Al5NAs4(010) surface [Cm], 5.8 Å film / vdW-DF3-opt2 / surface EA 4.9 eV
RaAsH [R3m] / r²SCAN+rVV10 / principal component of the electric field gradient at the hydrogen site 1.32 ×10²¹ V/m² / quadrupole asymmetry parameter for hydrogen 0.00 / modulus of the hydrogen nuclear quadrupole coupling e²Qq/h 0.091 MHz / H NQR frequency ν_NQR (highest line) 0.068 MHz
Ba3Au2Cd2As4 [P-3m1] / TPSS / theoretical VBM–CBM gap 0.0 eV
B20 ruthenium monosilicide / DFT (PBEsol) / lowest ω_opt(Γ) (< 0 if imaginary) 163.9 cm^-1